First-principles data

According to DFT (r2SCAN), Ba2PdPt3Ge4 in P-4m2 has a partial DOS of Ba 5d states at E$_{F}$ per eV and Ba atom of 0.46, a partial DOS of Pd 4d states at E$_{F}$ per eV and Pd atom of 0.30, a partial DOS of Pt 5d states at E$_{F}$ per eV and Pt atom of 0.30, a partial DOS of Ge 4s states at E$_{F}$ per eV and Ge atom of 0.047 and a partial DOS of Ge 4p states at E$_{F}$ per eV and Ge atom of 0.54.

According to DFT (r2SCAN), Ba$_{4}$Ir in Fdd2, #43 has a partial DOS of Ba 5d states at E$_{F}$ per eV and Ba atom of 0.50 and a partial DOS of Ir 5d states at E$_{F}$ per eV and Ir atom of 0.10.

At the DFT (r2SCAN) level, BaMg$_{6}$Cd$_{2}$ in P4/mmm, #123 shows a partial DOS of Ba 5d states at E$_{F}$ per eV and Ba atom of 1.03 and a partial DOS of Cd 4d states at E$_{F}$ per eV and Cd atom of 0.006.

According to DFT (r2SCAN), SrLa2Pd4As4 in Pmmm has a partial DOS of Sr 4d states at E$_{F}$ per eV and Sr atom of 0.26, a partial DOS of La 5d states at E$_{F}$ per eV and La atom of 0.48, a partial DOS of La 4f states at E$_{F}$ per eV and La atom of 0.053, a partial DOS of Pd 4d states at E$_{F}$ per eV and Pd atom of 0.11, a partial DOS of As 4s states at E$_{F}$ per eV and As atom of 0.014 and a partial DOS of As 4p states at E$_{F}$ per eV and As atom of 0.14.

According to DFT (r2SCAN), CaZn$_{2}$ in P6$_{3}$/mmc, #194 has a partial DOS of Ca 3d states at E$_{F}$ per eV and Ca atom of 0.54 and a partial DOS of Zn 3d states at E$_{F}$ per eV and Zn atom of 0.007.

According to DFT (r2SCAN), Sc$_{6}$SiAs$_{2}$S$_{3}$ in C2/m, #12 has a partial DOS of Sc 3d states at E$_{F}$ per eV and Sc atom of 0.47, a partial DOS of Si 3p states at E$_{F}$ per eV and Si atom of 0.10, a partial DOS of As 4s states at E$_{F}$ per eV and As atom of 0.002, a partial DOS of As 4p states at E$_{F}$ per eV and As atom of 0.070 and a partial DOS of S 3p states at E$_{F}$ per eV and S atom of 0.050.

At the DFT (r2SCAN) level, MgCoIrGa in F-43m shows a partial DOS of Co 3d states at E$_{F}$ per eV and Co atom of 0.33, a partial DOS of Ir 5d states at E$_{F}$ per eV and Ir atom of 0.22, a partial DOS of Ga 4s states at E$_{F}$ per eV and Ga atom of 0.033 and a partial DOS of Ga 4p states at E$_{F}$ per eV and Ga atom of 0.22.

According to DFT (r2SCAN), FeCo$_{2}$Pt in I-4m2, #119 has a partial DOS of Fe 3d states at E$_{F}$ per eV and Fe atom of 0.40, a partial DOS of Co 3d states at E$_{F}$ per eV and Co atom of 0.86 and a partial DOS of Pt 5d states at E$_{F}$ per eV and Pt atom of 0.27.